Computed values

When PuC10O2N2H10Cl4 (P-1) is calculated with r²SCAN+rVV10 shifted to the HSE06 gap, the long-wavelength refractive index is 1.82, the optical permittivity ε_opt is 3.30, the index of refraction at 589 nm is 1.87, the long-wavelength birefringence is 0.269, the birefringence at 589 nm is 0.306 and the constringence is 20.
When Ba2CrO3Cl (P4/nmm) is calculated with r²SCAN+U shifted to the HSE06 gap, the long-wavelength refractive index is 1.98, the optical permittivity ε_opt is 3.92, the index of refraction at 589 nm is 2.03, the long-wavelength birefringence is 0.018, the birefringence at 589 nm is 0.040 and the constringence is 23.
We ran r²SCAN+rVV10 shifted to the HSE06 gap on K3SmTb2Te6 (C2/m) and found that its long-wavelength refractive index is 2.50, its optical permittivity ε_opt is 6.26, its index of refraction at 589 nm is 2.81, its long-wavelength birefringence is 0.179, its birefringence at 589 nm is 0.327 and its photon energy at which the direct absorption coefficient reaches 1 μm⁻¹ is 2.81 eV.
We ran r²SCAN shifted to the HSE06 gap on AgZnScCl6 (P-31c) and found that its long-wavelength refractive index is 1.89, its optical permittivity ε_opt is 3.57, its index of refraction at 589 nm is 1.93, its long-wavelength birefringence is 0.016, its birefringence at 589 nm is 0.017 and its constringence is 29.